DFT results

zircon VGdO<sub>4</sub> was studied in r²SCAN, where its electrons per atom (filled shells, O 2p) equals 4.8 and its band centre from the valence band top (filled shells, O 2p) equals -1.88 eV.
Within r²SCAN, cubic PtCaSi in P2<sub>1</sub>3 is found to have a shear modulus of 23.2 GPa, a Young's modulus of 64.3 GPa, a Poisson ratio of 0.38, a density of 6.85 g/cm³, a hydrostatic bulk modulus of 91.8 GPa and a universal anisotropy index of 1.3.